First-principles data

Al<sub>8</sub>NiCoPt<sub>2</sub>Ru<sub>4</sub> [#139]
functional: HSE06
remark: doubtful: it includes the strain energy of another functional's geometry
E<sub>mix</sub> (ref. Ru<sub>2</sub>PtCoAl<sub>4</sub> and Ru<sub>2</sub>PtNiAl<sub>4</sub>, both P4/mmm): -43.54 meV per atom